DFT results

## CsCl-type TiRu, biaxially strained by +3% in the (110) plane, cell otherwise fixed
PET-OMat-S (machine-learned potential) results
frequency of the lowest Γ-point optical mode (negative values denote imaginary frequencies): 173.6 1/cm

## BaMg2As2 in C2/m
PET-OMAD-S (machine-learned potential) results
elastic Debye temperature θD: 307.0 K

## epsilon-ZrH2 in I4/mmm
r²SCAN results
N(E) within ~0.2 eV of EF: 0.195 states/eV per atom
Fermi-surface average of vF: 4.825 10⁵ m/s
polycrystalline Young's modulus (Hill): 73.46 GPa
second-order elastic constant C11: 231.3 GPa
second-order elastic constant C12: 97.49 GPa
second-order elastic constant C13: 109.8 GPa

## YPaPt2 in Pmmn
r²SCAN results
E_f: -1.21 eV/atom

## magnesium orthogermanate in Fd-3m
DD-r2SCANH with spin-orbit coupling results
calculated Eg: 7.09 eV
experiment: Mg2GeO4 (spinel, Fd-3m): optical gap 5.1 eV (film, spectroscopic ellipsometry)

## (H3O)Na2(HF)(HF2)2F in C2/m
r2SCAN+rVV10 results
mass density: 1.99 g/cc
energy above the lowest-energy combination of other phases: 36 meV/atom
cohesive energy: 3.56 eV/atom

## Y2RuSi3 in P6/mmm
r2SCAN+rVV10, from the Fermi surface results
average Drude plasma frequency: 2.98 eV

## Eu2Rh2Ge in Immm
GGA-PBE results
highest magnetic moment on any atom: 6.66 μB
volume magnetization μ0M: 1.46 T
absolute spin polarisation at the Fermi level: 52 %
energetic preference for ferromagnetism over the lowest-lying alternative ordering: 9 meV per magnetic atom